Computed values

r2SCAN+rVV10 run on MnFeTe2 (P-4m2), (001) surface, ending in Te over MnFe, from the bulk band edges finished: surface electron affinity χ = 4.47 eV
MS2 run on KLaSe2 (R-3m) finished: volume = 32.1 Å³/atom